{"formula": "RhPtGa2", "sg": "P4/mmm, No. 123", "xc": "r²SCAN", "distance to the convex hull [meV atom⁻¹]": 91, "cohesive energy of the solid [eV/atom]": 4.83, "DOS at the Fermi level [per eV per atom]": 0.30, "band-structure Sommerfeld coefficient γ_band [mJ/(mol K²)]": 2.84, "mass density [g/cm3]": 12.81, "formation energy with SOC [eV/atom]": -0.609}
{"formula": "CoPdAu2Sn4", "sg": "C2/m", "case": "-2.4% biaxial strain in the (100) plane", "xc": "PBEsol+DMFT", "γ [mJ/(mol K²)]": 12.832}
{"formula": "Rb4MnBr6", "sg": "R-3c, No. 167", "xc": "r²SCAN+U+rVV10", "constant-volume heat capacity at 50 K [J/(mol K)]": 169, "constant-volume heat capacity at 100 K [J/(mol K)]": 239, "constant-volume heat capacity at 200 K [J/(mol K)]": 264, "constant-volume heat capacity at 298 K [J/(mol K)]": 270, "constant-volume heat capacity at 600 K [J/(mol K)]": 273, "constant-volume heat capacity at 1000 K [J/(mol K)]": 274}
{"formula": "Ti2HfNbC4", "sg": "P4mm", "xc": "PBEsol+DMFT", "γ [mJ/(mol K²)]": 4.504}
{"formula": "HfTi2Si2", "sg": "P4/mbm, No. 127", "case": "(100) surface plane, 6.9 Å film", "xc": "PBEsol+DMFT", "γ [mJ/(mol K²)]": 15.050}
{"formula": "Hf3Te", "sg": "I-4", "xc": "r²SCAN", "distance to the convex hull [meV atom⁻¹]": 41, "cohesive energy of the solid [eV/atom]": 5.73, "DOS at the Fermi level [per eV per atom]": 0.58, "band-structure Sommerfeld coefficient γ_band [mJ/(mol K²)]": 5.48, "mass density [g/cm3]": 12.51, "formation energy with SOC [eV/atom]": -0.393}
{"formula": "K3SrF5", "sg": "P2_1/m, No. 11", "xc": "PET-MAD, harmonic, on a structure that the potential relaxed and DFT didn't", "first phononic band gap edge ratio from a machine-learned interatomic potential (upper/lower, 1 when there is no gap)": 1, "MLIP zero-point energy E_ZPE [meV atom⁻¹]": 33.1, "vibrational contribution to the entropy at T = 298 K (ML potential) [J/(mol K)]": 289.8}
{"formula": "Ta4Rh3Pd9", "sg": "P-6m2, No. 187", "xc": "r²SCAN", "distance to the convex hull [meV atom⁻¹]": 18, "cohesive energy of the solid [eV/atom]": 5.82, "DOS at the Fermi level [per eV per atom]": 0.27, "band-structure Sommerfeld coefficient γ_band [mJ/(mol K²)]": 10.2, "mass density [g/cm3]": 13.73, "formation energy with SOC [eV/atom]": -0.507}
{"formula": "C12H8FeN10", "sg": "C2/m, No. 12", "xc": "r²SCAN+rVV10", "constant-volume heat capacity at 50 K [J/(mol K)]": 71, "constant-volume heat capacity at 100 K [J/(mol K)]": 140, "constant-volume heat capacity at 200 K [J/(mol K)]": 251, "constant-volume heat capacity at 298 K [J/(mol K)]": 338, "constant-volume heat capacity at 600 K [J/(mol K)]": 521, "constant-volume heat capacity at 1000 K [J/(mol K)]": 629}
{"formula": "Ce2Pd2Pb", "sg": "P4/mbm", "xc": "r²SCAN", "distance to the convex hull [meV atom⁻¹]": 0.0, "cohesive energy of the solid [eV/atom]": 4.63, "DOS at the Fermi level [per eV per atom]": 0.77, "band-structure Sommerfeld coefficient γ_band [mJ/(mol K²)]": 9.10, "mass density [g/cm3]": 9.54}
{"formula": "Hf2N2S", "sg": "P-3m1, No. 164", "xc": "r²SCAN", "phonon entropy Sph(50 K) [J/(mol K)]": 8.0, "phonon entropy Sph(100 K) [J/(mol K)]": 30.5, "phonon entropy Sph(200 K) [J/(mol K)]": 75.0, "phonon entropy Sph(298 K) [J/(mol K)]": 110.5, "phonon entropy Sph(600 K) [J/(mol K)]": 186.0, "phonon entropy Sph(1000 K) [J/(mol K)]": 247.0}
{"formula": "HfRuTiSi2", "sg": "I-4m2, No. 119", "xc": "PBEsol+DMFT", "γ [mJ/(mol K²)]": 7.300}
{"formula": "Ba2SrCaTe4", "sg": "P2/m, No. 10", "xc": "r²SCAN+rVV10", "phonon entropy Sph(50 K) [J/(mol K)]": 67.2, "phonon entropy Sph(100 K) [J/(mol K)]": 167.2, "phonon entropy Sph(200 K) [J/(mol K)]": 293.6, "phonon entropy Sph(298 K) [J/(mol K)]": 370.4, "phonon entropy Sph(600 K) [J/(mol K)]": 508.8, "phonon entropy Sph(1000 K) [J/(mol K)]": 610.4}
{"formula": "LaAg10Al2", "sg": "Fmmm", "xc": "r²SCAN", "distance to the convex hull [meV atom⁻¹]": 34, "cohesive energy of the solid [eV/atom]": 3.19, "DOS at the Fermi level [per eV per atom]": 0.41, "band-structure Sommerfeld coefficient γ_band [mJ/(mol K²)]": 12.6, "mass density [g/cm3]": 8.71}
{"formula": "Nb5Se2", "sg": "I4/mmm", "xc": "PBEsol+DMFT", "γ [mJ/(mol K²)]": 12.901}
{"formula": "TaBO4", "sg": "I41/amd", "xc": "first-order quasi-harmonic phonons in HSE06 (with r²SCAN's k-mesh correction)", "average linear thermal expansion coefficient at 300 K (HSE06) [ppm/K]": 3.0, "mean αL (HSE06, 300–1000 K) [ppm/K]": 4.4, "HSE06-calculated mean Grüneisen constant at 300 K": 0.93, "isochoric temperature derivative of pressure at 300 K from the HSE06 hybrid functional [MPa/K]": 2.57, "Reuss bulk modulus BR at 300 K (HSE06) [GPa]": 287.7, "constant-pressure heat capacity Cp at 300 K (HSE06) [J/(mol K)]": 88.2}